First-principles data

At the r²SCAN level, CaFe2Si2B [P4/mmm] shows a calculated E_gap of 0.00 eV. At the HSE06 level, Ag2V3PoS6 [P-62m] shows a calculated E_gap of 0.71 eV. At the HSEsol level, RuRh4Ga5 [P4/mmm] shows a calculated E_gap of 0.00 eV. According to r2SCAN+rVV10, CaPb4Te5 [I4/mmm] has a calculated E_gap of 1.27 eV. At the vdW-DF-cx level, AsTeSe2 [P1] shows a calculated E_gap of 0.37 eV. According to PBEsol-1/2, NaYbP2S6 [P-1] (r2SCAN-optimized structure) has a calculated E_gap of 0.00 eV. At the r2SCAN+rVV10 level, C4H6F4Li2N2O11S4 [P-1] shows a calculated E_gap of 3.91 eV. According to HSE06+D3, C6H16Al2Cl4N2 [P-1] has a calculated E_gap of 7.00 eV. At the r²SCAN level, Zn3CdS2Se2 [Cm] shows a calculated E_gap of 1.89 eV. At the PBEsol+DMFT level, Ti4MoBi (100) [C2/m] (14.3 Å thick film) shows a calculated E_gap of 0.00 eV. At the r²SCAN level, Pb3Ge2Sn [I-4m2] (ε_biax = -2.25% in the (001) plane, all other strains zero) shows a calculated E_gap of 0.00 eV. At the HSE06 level, Y3Ag3ZrSe8 [R-3m] shows a calculated E_gap of 1.90 eV.